MACE-MPA-0 (machine-learned potential) gives Fe6Al3VSi2 in Cmmm a cell volume (Z = 2) of 268.8 Å³.
DFT-PBEsol gives Nb6TaZn in Pm-3 a unit-cell volume of 138.4 Å³, a number of formula units Z of 1 and a volume per atom of 17.30 Å³.
PET-OMat-S (machine-learned potential) predicts that As2Co6La in P4/mmm has a unit-cell volume of 131.9 Å³ and a number of atoms in the cell of 9.
rev-vdW-DF2 predicts that AuCdRhY in Pmmm has a cell volume of 77.11 Å³ and a number of formula units Z of 1.
optB86b-vdW gives AuNa4O in Cmcm a unit cell volume of 544.6 Å³ and a number of formula units Z of 4.
rev-vdW-DF2 gives AsSn2 in R-3m a volume of the conventional unit cell (hexagonal axes, Z = 6) of 473.4 Å³ and a volume per atom of 26.30 Å³.
PET-OMAD-S+D3(BJ) (machine-learned potential) predicts that LiBeZrAu in F-43m has a unit-cell volume (16 atoms) of 231.9 Å³.
DFT-r2SCAN predicts that Ge4Rh4U3 in I-43m has a unit cell volume (Z = 2) of 433.0 Å³ and a volume per atom of 19.68 Å³.